When Ag vacancy in chalcopyrite AgGaSe2 (I-42d) (in the growth that favours it most) is calculated with r2SCAN with HSE06 band edges, the formation energy with the Fermi level at midgap is 0.02 eV. We ran r2SCAN with HSE06 band edges on F on S's site in AgZnGaS3 (Cm) (site 2a at 0.5 0 0.7, in the growth that favours it most) and found that its formation energy with the Fermi level at midgap is 1.05 eV.